* InAl2As3 [Cc, #9]: r²SCAN + SOC S (undoped, 900 K) -357 μV/K
* YAgSn [P63mc, #186]: HSE06 + SOC S (undoped, 300 K) -13 μV/K, S (undoped, 600 K) -23 μV/K, S (undoped, 900 K) -28 μV/K
* LaTiGe3 [P63/mmc, #194]: HSE06 + SOC S (undoped, 300 K) -10 μV/K, S (undoped, 600 K) -14 μV/K, S (undoped, 900 K) -16 μV/K
* BaAu2GeSeS3 [P1, #1]: r²SCAN + SOC (remark: The undoped crystal's own electrons and holes change the coefficient by 10 μV/K or more up to 10¹⁸ per cm³ at 900 K, and the second set's often at heavier doping and lower temperature too. Those values hang on the gap, and on giving electrons and holes the same relaxation time. r2SCAN usually makes a gap too narrow. HSE06 gives these bands a gap of 1.44 eV) S (undoped, 600 K) -182 μV/K, S (undoped, 900 K) -113 μV/K
* Mg3In2Se6 [R3, #146]: r²SCAN + SOC Seebeck coefficient Sa of the undoped material at 900 K -809 μV/K, thermoelectric power of the undoped crystal parallel to the c axis at 900 K -372 μV/K
* Cd2GeP4 [Pnma, #62]: HSE06 + SOC S (undoped, 600 K) -252 μV/K, S (undoped, 900 K) -134 μV/K
* Ag2HgGeSeS3 [Cm, #8]: HSE06 + SOC S (undoped, 600 K) -623 μV/K, S (undoped, 900 K) -415 μV/K
* Mo3Te2S4 [P3m1, #156]: r²SCAN + SOC (remark: The undoped crystal's own electrons and holes change the coefficient by 10 μV/K or more up to 10²⁰ per cm³ at 300 K, up to 10²¹ at 600 K and up to 10²¹ at 900 K, and the second set's often at heavier doping and lower temperature too. Those values, of which some even have their sign reversed, hang on the overlap, and on giving electrons and holes the same relaxation time. r2SCAN can close a real gap. HSE06 gives these bands no gap) Seebeck coefficient Sa of the undoped material at room temperature 10 μV/K, Seebeck coefficient Sa of the undoped material at 600 K 0 μV/K, Seebeck coefficient Sa of the undoped material at 900 K -9 μV/K
* HfZrTiNi2Pd2As4 [Pm, #6]: r²SCAN + SOC (remark: The undoped crystal's own electrons and holes change the coefficient by 10 μV/K or more up to 10²⁰ per cm³ at 300 K, up to 10²¹ at 600 K and up to 10²¹ at 900 K, and the second set's often at heavier doping and lower temperature too. Those values, of which some even have their sign reversed, hang on the overlap, and on giving electrons and holes the same relaxation time. r2SCAN can close a real gap. HSE06 gives these bands no gap) undoped thermopower at room temperature with ∇T along the direction of best electrical conduction 14 μV/K, undoped thermopower at 600 K with ∇T along the direction of best electrical conduction 36 μV/K, undoped thermopower at 900 K with ∇T along the direction of best electrical conduction 41 μV/K, undoped Seebeck coefficient along the second-best conducting direction at room temperature -21 μV/K, undoped Seebeck coefficient along the second-best conducting direction at 600 K -48 μV/K, undoped Seebeck coefficient along the second-best conducting direction at 900 K -49 μV/K
* TiRhAs [F-43m, #216]: r²SCAN + SOC (remark: The undoped crystal's own electrons and holes change the coefficient by 10 μV/K or more up to 10¹⁸ per cm³ at 900 K, and the second set's often at heavier doping and lower temperature too. Those values hang on the gap, and on giving electrons and holes the same relaxation time. r2SCAN usually makes a gap too narrow. HSE06 gives these bands a gap of 1.59 eV) S (undoped, 600 K) -78 μV/K, S (undoped, 900 K) 60 μV/K
* AuCl [I41/amd, #141]: r²SCAN + SOC Seebeck coefficient Sa of the undoped material at 900 K -675 μV/K, thermoelectric power of the undoped crystal parallel to the c axis at 900 K -226 μV/K
* AgAsSe2 [R-3m, #166]: HSE06 + SOC S (undoped, 300 K) -97 μV/K, S (undoped, 600 K) -56 μV/K, S (undoped, 900 K) -44 μV/K
* galena (PbS): r²SCAN + SOC (remark: The undoped crystal's own electrons and holes change the coefficient by 10 μV/K or more up to 10¹⁸ per cm³ at 300 K, up to 10¹⁹ at 600 K and up to 10¹⁹ at 900 K, and the second set's often at heavier doping and lower temperature too. Those values hang on the gap, and on giving electrons and holes the same relaxation time. r2SCAN usually makes a gap too narrow. HSE06 gives these bands a gap of 0.29 eV) S (undoped, 300 K) 5 μV/K, S (undoped, 600 K) 3 μV/K, S (undoped, 900 K) 3 μV/K
* ordered Mg0.5Hg0.5Te [Pmn21, #31]: r²SCAN + SOC (remark: The undoped crystal's own electrons and holes change the coefficient by 10 μV/K or more up to 10¹⁸ per cm³ at 900 K, and the second set's often at heavier doping and lower temperature too. Those values hang on the gap, and on giving electrons and holes the same relaxation time. r2SCAN usually makes a gap too narrow. HSE06 gives these bands a gap of 1.14 eV) S (undoped, 600 K) -450 μV/K, S (undoped, 900 K) -294 μV/K
* Sr2Sb [I4/mmm, #139]: r²SCAN + SOC (remark: The undoped crystal's own electrons and holes change the coefficient by 10 μV/K or more up to 10²⁰ per cm³ at 300 K, up to 10²¹ at 600 K and up to 10²¹ at 900 K, and the second set's often at heavier doping and lower temperature too. Those values, of which some even have their sign reversed, hang on the overlap, and on giving electrons and holes the same relaxation time. r2SCAN can close a real gap) Seebeck coefficient Sa of the undoped material at room temperature 3 μV/K, Seebeck coefficient Sa of the undoped material at 600 K -2 μV/K, Seebeck coefficient Sa of the undoped material at 900 K -11 μV/K, thermoelectric power of the undoped crystal parallel to the c axis at 900 K -31 μV/K
* AuInSnSe3 [Cmcm, #63]: r²SCAN + SOC (remark: The undoped crystal's own electrons and holes change the coefficient by 10 μV/K or more up to 10¹⁹ per cm³ at 600 K and up to 10¹⁹ at 900 K, and the second set's often at heavier doping and lower temperature too. Those values hang on the gap, and on giving electrons and holes the same relaxation time. r2SCAN usually makes a gap too narrow. HSE06 gives these bands a gap of 0.63 eV) Seebeck coefficient Sa of the undoped material at room temperature -384 μV/K, Seebeck coefficient Sa of the undoped material at 600 K -182 μV/K, Seebeck coefficient Sa of the undoped material at 900 K -103 μV/K, thermopower S (undoped, b direction, 300 K) 387 μV/K, thermopower S (undoped, b direction, 600 K) 170 μV/K, thermopower S (undoped, b direction, 900 K) 114 μV/K